C7H5ONS (No. 4) | r2SCAN+rVV10 | elastic constant C46: -1.3 GPa
Pd3W (No. 139), under uniaxial strain of -1% in the [110] direction | DFT-PBEsol (remark: without LO-TO splitting) | highest-frequency Γ mode without LO–TO splitting: 242 cm⁻¹